Task: estimate the r2SCAN+rVV10 result for cristobalite-like GeSe2 (space group I-42d).
Answer: S_vib at 50 K 18.9 J/(mol K), S_vib at 100 K 45.6 J/(mol K), S_vib at 200 K 85.5 J/(mol K), S_vib at 298 K 112.8 J/(mol K), S_vib at 600 K 163.2 J/(mol K) and S_vib at 1000 K 201.0 J/(mol K)
Measurements on GeSe2 (phase not stated) find a standard entropy of 112.6 J/(mol K) (298.15 K).

Task: estimate the r²SCAN result for Al16Ru7Sc6 (space group Fm-3m).
Answer: S_vib at 50 K 38 J/(mol K), S_vib at 100 K 180 J/(mol K), S_vib at 200 K 496 J/(mol K), S_vib at 298 K 740 J/(mol K), S_vib at 600 K 1212 J/(mol K) and S_vib at 1000 K 1575 J/(mol K)

Q: What does r2SCAN+rVV10 give for C13H14Cl2CoN2 (space group Imm2)?
A: The S_vib at 50 K is 45 J/(mol K), the S_vib at 100 K is 115 J/(mol K), the S_vib at 200 K is 230 J/(mol K), the S_vib at 298 K is 333 J/(mol K), the S_vib at 600 K is 608 J/(mol K) and the S_vib at 1000 K is 893 J/(mol K).

Q: What does r2SCAN+rVV10 give for C5H6LiN3O3 (space group P21/c)?
A: The S_vib at 50 K is 16 J/(mol K), the S_vib at 100 K is 54 J/(mol K), the S_vib at 200 K is 126 J/(mol K), the S_vib at 298 K is 193 J/(mol K), the S_vib at 600 K is 365 J/(mol K) and the S_vib at 1000 K is 535 J/(mol K).

Task: estimate the r²SCAN result for AlB2-type B2Y (space group P6/mmm).
Answer: S_vib at 50 K 1.2 J/(mol K), S_vib at 100 K 8.4 J/(mol K), S_vib at 200 K 27.6 J/(mol K), S_vib at 298 K 46.2 J/(mol K), S_vib at 600 K 89.7 J/(mol K) and S_vib at 1000 K 126.0 J/(mol K)

Q: What does r2SCAN+rVV10 give for AgLaTe2 (space group P21/c)?
A: The S_vib at 50 K is 36.0 J/(mol K), the S_vib at 100 K is 85.6 J/(mol K), the S_vib at 200 K is 148.8 J/(mol K), the S_vib at 298 K is 187.6 J/(mol K), the S_vib at 600 K is 256.4 J/(mol K) and the S_vib at 1000 K is 307.2 J/(mol K).

Task: estimate the r2SCAN+rVV10 result for SrCaZnSbP (space group Cmc21).
Answer: S_vib at 50 K 24.0 J/(mol K), S_vib at 100 K 69.5 J/(mol K), S_vib at 200 K 139.5 J/(mol K), S_vib at 298 K 185.5 J/(mol K), S_vib at 600 K 270.5 J/(mol K) and S_vib at 1000 K 333.5 J/(mol K)

Q: What does r2SCAN+rVV10 give for Cr2MgTe4 (space group Fd-3m)?
A: The S_vib at 50 K is 33.6 J/(mol K), the S_vib at 100 K is 94.5 J/(mol K), the S_vib at 200 K is 190.4 J/(mol K), the S_vib at 298 K is 254.8 J/(mol K), the S_vib at 600 K is 373.1 J/(mol K) and the S_vib at 1000 K is 461.3 J/(mol K).

Q: What does r²SCAN give for Cs3HO8Se2 (space group P21/m)?
A: The S_vib at 50 K is 81 J/(mol K), the S_vib at 100 K is 179 J/(mol K), the S_vib at 200 K is 312 J/(mol K), the S_vib at 298 K is 409 J/(mol K), the S_vib at 600 K is 608 J/(mol K) and the S_vib at 1000 K is 771 J/(mol K).

Q: What does r²SCAN give for Ni4P4Ta5 (space group I4/m)?
A: The S_vib at 50 K is 22 J/(mol K), the S_vib at 100 K is 98 J/(mol K), the S_vib at 200 K is 243 J/(mol K), the S_vib at 298 K is 352 J/(mol K), the S_vib at 600 K is 564 J/(mol K) and the S_vib at 1000 K is 727 J/(mol K).

Q: What does r²SCAN give for Al2BeS4 (space group I-42m)?
A: The S_vib at 50 K is 7.0 J/(mol K), the S_vib at 100 K is 32.9 J/(mol K), the S_vib at 200 K is 91.7 J/(mol K), the S_vib at 298 K is 142.8 J/(mol K), the S_vib at 600 K is 251.3 J/(mol K) and the S_vib at 1000 K is 337.4 J/(mol K).

Task: estimate the r2SCAN+rVV10 result for GdGeKS4 (space group P21).
Answer: S_vib at 50 K 28.7 J/(mol K), S_vib at 100 K 81.9 J/(mol K), S_vib at 200 K 168.7 J/(mol K), S_vib at 298 K 229.6 J/(mol K), S_vib at 600 K 345.1 J/(mol K) and S_vib at 1000 K 433.3 J/(mol K)